Computed values

SnHg2ZnS4 [I-42m, No. 121] by PET-OMAD-S (machine-learned potential) => cell volume V (16 atoms) 401.4 Å³, volume per atom 25.09 Å³
Al3P2As [C2/m, No. 12] by GGA-PBEsol => unit cell volume 524.8 Å³, number of atoms in the cell 24, volume per atom 21.87 Å³